When Y5Zn2Sn (space group I4/mcm) is calculated with r²SCAN, the states at the Fermi level per eV per atom of its element (Y 4d) is 0.66, the states at the Fermi level per eV per atom of its element (Zn 3d) is 0.008, the states at the Fermi level per eV per atom of its element (Sn 5s) is 0.004 and the states at the Fermi level per eV per atom of its element (Sn 5p) is 0.18. We ran r²SCAN on Ni9Se8 (space group Fm-3m) and found that its states at the Fermi level per eV per atom of its element (Ni 3d) is 0.78 and its states at the Fermi level per eV per atom of its element (Se 4p) is 0.51. We ran r²SCAN on Zr6Pt7Ga16 (space group Fm-3m) and found that its states at the Fermi level per eV per atom of its element (Zr 4d) is 0.57, its states at the Fermi level per eV per atom of its element (Pt 5d) is 0.17, its states at the Fermi level per eV per atom of its element (Ga 4s) is 0.046 and its states at the Fermi level per eV per atom of its element (Ga 4p) is 0.17. When TiP-type HfP (space group P6_3/mmc) is calculated with r²SCAN, the states at the Fermi level per eV per atom of its element (Hf 5d) is 0.45 and the states at the Fermi level per eV per atom of its element (P 3p) is 0.047.